DFT results

According to r2SCAN, Y2NbPd9 (space group P4/mmm) has a modulus of rigidity (G) of 75.1 GPa, a Young's modulus of 195 GPa, a Poisson's ratio ν of 0.29, a ρ_calc of 10.3 g/cm³, a bulk modulus (K) of 158 GPa and a universal elastic anisotropy index of 0.17.